Calculated properties

Ga2TeS2 (space group I4_1md), at T = 600 K | r2SCAN+rVV10 | lattice contribution to the thermal conductivity along a within one grain of size 100 nm: 1.2 W m-1 K-1 | intragrain lattice thermal conductivity along b for a grain size of 100 nm: 1.2 W m-1 K-1 | grain-interior phonon thermal conductivity parallel to c at 100 nm grain size: 1.2 W m-1 K-1
Ca2CuRuO6 (space group P21/c), at 300 K | r2SCAN | lattice contribution to the thermal conductivity along a within one grain of size 100 nm: 3.4 W m-1 K-1 | intragrain lattice thermal conductivity along b for a grain size of 100 nm: 3.4 W m-1 K-1 | grain-interior phonon thermal conductivity parallel to c at 100 nm grain size: 3.7 W m-1 K-1
SrCaMgSbP (space group Cmc2_1), at T = 600 K | r2SCAN+rVV10 | lattice contribution to the thermal conductivity along a within one grain of size 100 nm: 1.8 W m-1 K-1 | intragrain lattice thermal conductivity along b for a grain size of 100 nm: 0.88 W m-1 K-1 | grain-interior phonon thermal conductivity parallel to c at 100 nm grain size: 1.0 W m-1 K-1
monazite-type yttrium phosphate, at T = 300 K | r2SCAN | lattice contribution to the thermal conductivity along a within one grain of size 100 nm: 3.2 W m-1 K-1 | intragrain lattice thermal conductivity along b for a grain size of 100 nm: 3.1 W m-1 K-1 | grain-interior phonon thermal conductivity parallel to c at 100 nm grain size: 3.1 W m-1 K-1